With r²SCAN+D3(BJ), we obtain for SnSTe (space group P3m1) a unit cell volume (Z = 2) of 164.3 Å³.
Calculations on InSr<sub>2</sub>SbO<sub>6</sub> (space group P2<sub>1</sub>/c) with r2SCAN yield a volume of the conventional unit cell of 267.8 Å³ and a number of formula units Z of 2.
With LDA, we obtain for NbSiSb (space group P4/nmm) a unit cell volume (Z = 2) of 106.8 Å³.
Calculations on AlIn<sub>2</sub>PAs<sub>2</sub> (space group I-4m2) with PET-OMAD-S (machine-learned potential) yield a unit-cell volume of 304.9 Å³ and a number of formula units Z of 2.
Calculations on Ca<sub>2</sub>SSe (space group P4/mmm) with MS2 yield a volume of the conventional unit cell of 97.72 Å³, a number of atoms in the cell of 4 and a volume per atom of 24.43 Å³.
With r2SCAN, we obtain for Cu<sub>2</sub>LaBaSb<sub>2</sub> (space group P-6m2) a unit cell volume of 161.9 Å³, a number of atoms in the cell of 6 and a volume per atom of 26.98 Å³.
Calculations on ThPS (space group P4/nmm) with PBEsol yield a volume of the unit cell of 124.0 Å³ and a number of formula units Z of 2.
With PET-MAD-S 1.6 (machine-learned potential), we obtain for SrLi2SiTe4 (space group I222) a volume of the conventional unit cell of 477.3 Å³ and a number of atoms in the cell of 16.
Calculations on LiPd<sub>2</sub>Mn (space group Fm-3m) with PBEsol yield a volume of the unit cell (Z = 4) of 217.6 Å³.
Calculations on SrCaNBr (space group R-3m) with SCAN+rVV10 yield a cell volume V (hexagonal axes, Z = 6) of 530.7 Å³.
With r²SCAN+D3(BJ)+SOC, we obtain for PtTa<sub>4</sub> (space group Fmmm) a cell volume V (Z = 4) of 343.4 Å³.
Calculations on CuZr<sub>2</sub>Sb<sub>3</sub> (space group P-4m2) with r²SCAN+rVV10 yield a volume of the conventional unit cell (6 atoms) of 131.8 Å³.
With MACE-MPA-0 (machine-learned potential), we obtain for bismuth-I a unit cell volume (hexagonal axes) of 221.8 Å³ and a number of atoms in the cell of 6.
Calculations on WZ indium phosphide with LDA yield a volume of the unit cell (Z = 2) of 99.55 Å³.
With PET-OMAD-S+D3(BJ) (machine-learned potential), we obtain for Sb<sub>2</sub>Se<sub>2</sub>Te (space group Cm) a conventional cell volume of 263.7 Å³ and a number of formula units Z of 2.
Calculations on BaAu (space group Cmcm) with r2SCAN yield a cell volume V (8 atoms) of 269.7 Å³.
Calculations on Hf2TiN3 (space group R32) with SevenNet-0 (machine-learned potential) yield a unit cell volume (hexagonal axes) of 204.0 Å³ and a number of formula units Z of 3.
With r2SCAN, we obtain for PdHg<sub>7</sub>Ag<sub>16</sub>Ge<sub>8</sub>S<sub>32</sub> (space group P1) a cell volume (Z = 1) of 1468 Å³.
With PBEsol, we obtain for PbSnIn<sub>8</sub> (space group C2/m) a unit cell volume of 524.2 Å³ and a number of atoms in the cell of 20.
With r2SCAN, we obtain for Ru2VGe (space group Fm-3m) a volume of the conventional unit cell of 214.1 Å³ and a number of atoms in the cell of 16.
With r²SCAN+rVV10, we obtain for C<sub>3</sub>H<sub>5</sub>N<sub>3</sub>O<sub>2</sub> (space group Pna2<sub>1</sub>) a unit cell volume (52 atoms) of 461.8 Å³.
With MACE-MPA-0+D3(BJ) (machine-learned potential), we obtain for zinc-blende GaN (space group F-43m) a cell volume of 91.28 Å³ and a number of formula units Z of 4.
With PBEsol, we obtain for YCuTe2 (space group P3m1) a volume of the unit cell (4 atoms) of 108.2 Å³.
Calculations on WCoN<sub>2</sub> (space group P6<sub>3</sub>/mmc) with r2SCAN yield a unit-cell volume of 77.36 Å³, a number of formula units Z of 2 and a volume per atom of 9.670 Å³.